Simulation summary

LDA predicts that MgHg3S4 in R3m has a volume of the unit cell (hexagonal axes) of 580.2 Å³, a number of formula units Z of 3 and a volume per atom of 24.18 Å³. PBEsol gives Ge₅C₇ in Cm, monoclinic a unit cell volume of 267.0 Å³, a number of atoms in the cell of 24 and a volume per atom of 11.12 Å³. r²SCAN+U predicts that TiGeMoO6 in P-421m has a unit cell volume of 187.7 Å³ and a number of atoms in the cell of 18. PBE predicts that TiCs₄GeCl₁₂ in R3̄m, rhombohedral has a conventional cell volume (hexagonal axes, Z = 3) of 1786 Å³. revPBE predicts that B2 AlRu in Pm-3m has a cell volume (Z = 1) of 27.49 Å³ and a volume per atom of 13.75 Å³. vdW-DF-cx predicts that cubic PbTiO3 in Pm-3m has a unit cell volume of 61.11 Å³ and a number of atoms in the cell of 5. r2SCAN gives HfPtBa₂O₆ in Fm3̄m, cubic a unit cell volume of 548.8 Å³ and a number of atoms in the cell of 40. PBEsol predicts that Sc₂MgSe₄ in I4̄, tetragonal has a unit cell volume of 399.0 Å³ and a number of atoms in the cell of 14.